| compound | symmetry | case | functional | remark | result | measured |
|---|---|---|---|---|---|---|
| tetragonal AuCu2Zn | #119 | - | HSE06 hybrid DFT | doubtful: differences from other cells or methods may come from unequal k-meshes, smearings or other settings | lowest optical-branch frequency at the BZ center (negative for an imaginary mode) 92.41 cm-1 | - |
| trigonal Ba3Fe2SnO9 | #164 | - | r2SCAN+U | - | average volume of barium atoms by Bader partitioning 20.5 Å^3; average volume of iron atoms by Bader partitioning 7.2 Å^3; average volume of tin atoms by Bader partitioning 9.6 Å^3; average volume of oxygen atoms by Bader partitioning 12.2 Å^3 | - |
| Li4FeRhO6 | C2 | - | HSE06 hybrid DFT | - | maximum absolute local magnetic moment on Fe (atomic-sphere integration) 3.89 μB; maximum absolute local magnetic moment on Rh (atomic-sphere integration) 0.91 μB | - |
| orthorhombic antimony sulfobromide | #62 | on the r2SCAN+rVV10 structure | mBJ | - | computed smallest direct band-gap energy Eg,dir 2.38 eV | band gap 2.22 eV (SbSI type) |
| orthorhombic Rb3Ag2Cl5 | #71 | - | r2SCAN+rVV10 | - | number of electrons in occupied 4p states per Rb atom 6.0; Rb 4p-band center vs. VBM (occupied states) -10.28 eV; number of electrons in occupied 4d states per Ag atom 9.9; Ag 4d-band center vs. VBM (occupied states) -2.16 eV; number of electrons in occupied 3p states per Cl atom 5.7; Cl 3p-band center vs. VBM (occupied states) -2.69 eV | - |
| monoclinic ScZrTe3 | #12 | - | r2SCAN+rVV10 | - | ⟨ε2^inter⟩ (800–2500 nm) 6.8 | - |
| FeB-type YbCu | - | - | r2SCAN meta-GGA | - | number of electrons in occupied 5d states per Yb atom 1.8; Yb 5d-band center vs. EF (occupied states) -2.32 eV; number of electrons in occupied 4f states per Yb atom 13.7; Yb 4f-band center vs. EF (occupied states) -0.33 eV; number of electrons in occupied 3d states per Cu atom 9.7; Cu 3d-band center vs. EF (occupied states) -3.26 eV | - |
| monoclinic P2S7 | #14 | - | r2SCAN+rVV10 | - | atomic volume 24.5 Å3/atom | - |
| cubic V7Ru | #229 | - | r2SCAN meta-GGA | - | CIELAB lightness 81; a* 0.00; b* 3; chroma in the CIE L*a*b* colour space 3 | - |
| Sc6Pd7Al16 | Fm-3m | (100) surface | r2SCAN+rVV10 | - | surface energy per unit area 1.76 J m-2 | - |
| tetragonal MgPd2CuH | #123 | - | r2SCAN meta-GGA | - | Vzz(H) 0.24 ×10²¹ V/m²; EFG asymmetry (H) 0.00; H quadrupolar coupling magnitude 0.016 MHz; frequency of the uppermost H NQR line 0.012 MHz | - |
| 24R-silicon carbide | - | carbon vacancy, site 3a at 0 0 0.24 | HSE06 hybrid DFT | - | transition level ε(2+/1+) measured from the VBM 1.49 eV; transition level ε(2+/1+) measured down from the CBM 1.12 eV; transition level ε(1+/0) measured from the VBM 1.67 eV; transition level ε(1+/0) measured down from the CBM 0.94 eV | - |